First-principles data

Task: estimate the r2SCAN+U shifted to the HSE06 gap result for K2NiF4-type Sr2CrO4.
Answer: long-wavelength index of refraction 2.14, ion-clamped dielectric constant 4.60, refractive index n (λ = 589 nm) 2.26, long-wavelength birefringence 0.075, birefringence Δn at 589 nm 0.080 and direct absorption onset at α = 1 μm⁻¹ 2.53 eV

Task: estimate the r2SCAN+rVV10 shifted to the HSE06 gap result for InSb3Te6 (space group P21/m).
Answer: long-wavelength index of refraction 4.84, ion-clamped dielectric constant 23.4, refractive index n (λ = 589 nm) 5.13, long-wavelength birefringence 0.873, birefringence Δn at 589 nm 0.781 and direct absorption onset at α = 1 μm⁻¹ 0.69 eV